Calculated properties

Formula	Symmetry	Case	Functional	Remark	Result
monoclinic lanthanum diselenide	P2_1/c, No. 14	(001)-oriented surface, 16.8 Å slab	HSE06	-	surface ionization energy 5.13 eV
BaHfN2	P4/nmm	Al on Hf's site	r²SCAN with HSE06 band edges	-	unpaired electrons (charge 0) 1; unpaired electrons (charge -1) 0.00
vanadium monoboride/germanium(110) interface	-	-	r²SCAN with HSE06 band edges	this method failed its lab check	electron barrier 0.35 eV; hole barrier 0.31 eV
monoclinic C12H21NO	P2_1, No. 4	-	r²SCAN+rVV10	-	calculated least direct gap 4.36 eV
monoclinic TlRhCl6	C2, No. 5	-	r²SCAN+rVV10	-	electron mass (at 17° from the normal to the ab plane) 1.3 m_e; electron mass (at 17° from a) 1.9 m_e; electron mass (along b) 4.1 m_e
rhombohedral Mo6Co7	R-3m, No. 166	600 K	r2SCAN	metallic, and in good metals electrons carry most of the heat; the lattice part leaves out scattering by electrons, so may be too high	lattice thermal conductivity (a) 6.0 W/(m K); lattice thermal conductivity (b) 6.0 W/(m K); lattice thermal conductivity (c) 5.1 W/(m K)
non-crystalline La0.43Al0.22Hf0.18Zr0.17O0.735N0.626	-	-	r²SCAN+rVV10	a learned potential made the glass; this method failed its lab check; its conductivities tend to be low	Allen-Feldman thermal conductivity (100 K) 0.372 W/(m K); Allen-Feldman thermal conductivity (150 K) 0.502 W/(m K); Allen-Feldman thermal conductivity (200 K) 0.597 W/(m K); Allen-Feldman thermal conductivity (250 K) 0.663 W/(m K); Allen-Feldman thermal conductivity (400 K) 0.769 W/(m K); Allen-Feldman thermal conductivity (500 K) 0.801 W/(m K)
orthorhombic LiGeNbO5	Pnma, No. 62	holes	r²SCAN+SOC	-	highest power factor over relaxation time (300 K) 12 ×10¹⁰ W/(m K² s); highest power factor over relaxation time (600 K) 18 ×10¹⁰ W/(m K² s); highest power factor over relaxation time (900 K) 19 ×10¹⁰ W/(m K² s)
monoclinic ordered Mg0.5Zn0.5SiP2	Cm, No. 8	-	HSE06	-	volume 20.1 Å³/atom
rock-salt yttrium nitride	-	+1.5% (001) biaxial strain, out-of-plane dimension fixed	PET-OMAD-S (machine-learned potential)	-	lowest optical phonon at the zone centre (negative if imaginary) 189.4 cm⁻¹
cubic Pd2AuBi	Fm-3m, No. 225	-	HSE06	-	calculated band gap with spin-orbit coupling 0.00 eV
SrPd6Si4	P-6m2	-	r2SCAN	-	nearest neighbours (Pd–Si) 2.44 Å; nearest neighbours (Sr–Pd) 3.17 Å
monoclinic ordered W0.5Mo0.5S1.5Se0.5	P2/m, No. 10	isolated sheet, 1-layer	HSE06+D3	-	cleavage energy 0.36 J/m2
orthorhombic Co3B7O13Br	F222, No. 22	-	r²SCAN+U	-	energy of formation -2.30 eV/atom
tetragonal CaSn4Te5	I4/mmm, No. 139	holes	HSE06+SOC	-	Seebeck coefficient at 300 K (doping 1e+18 per cm³) 286 μV/K; Seebeck coefficient at 300 K (doping 1e+19 per cm³) 126 μV/K; Seebeck coefficient at 300 K (doping 1e+20 per cm³) 68 μV/K
monoclinic Sr2LuCrO6	C2/m, No. 12	-	r²SCAN+U	-	effective density of valence states at 300 K 2.5e+20 per cm³; distance to the next valence band of its spin 0.47 eV; distance to the valence top of the other spin 0.35 eV
Y2HfTaN4	P2/m	-	r2SCAN	-	interband ε2 (3 eV) 2.1; interband ε2 (5 eV) 3.1
tetragonal PdCo2Ge2	P4/mbm, No. 127	(100)-oriented surface, 10.2 Å slab	LDA	-	work function 4.86 eV
Tl3PbBr5	P41	-	r²SCAN+rVV10 shifted to the HSE06 gap	-	refractive index at 589 nm (across c) 2.44; refractive index at 589 nm (along c) 2.47
Tl2Se3	C2/c	-	r²SCAN+rVV10	-	nearest neighbours (Se–Se) 2.39 Å; nearest neighbours (Tl–Se) 3.09 Å
La4Cu3MoO12	P21/m	-	r2SCAN	-	mean electron mass 5.40 m_e
tetragonal thallium monoselenide (211) covered by WC-type molybdenum phosphide (10-11)	-	-	r²SCAN+rVV10	-	shortest distance across 2.48 Å; interface dipole -0.404 eV
triclinic Sr4Hf3SnO12	P-1, No. 2	V_{O} defect, 2i site at (0.43, 0.51, 0.75)	r²SCAN with HSE06 band edges	further charges may be stable	zero phonon line (hole capture at charge 0) 2.98 eV; relaxation energy (hole capture at charge 0) 1.21 eV; mean phonon energy (hole capture at charge 0) 51 meV; lower bound on the Huang Rhys factor (hole capture at charge 0) 23.6; classical barrier to nonradiative capture (hole capture at charge 0) 0.64 eV; emission peak if radiative (hole capture at charge 0) 1.77 eV
orthorhombic Hg2ZnSSe2	Imm2, No. 44	-	Stillinger-Weber (force field)	-	volume 25.2 Å³/atom